compound, space group, theory, conventional cell volume (hexagonal axes) [Å³], number of atoms in the cell
V3Re3Sb2, R32, PBEsol, 360.7, 24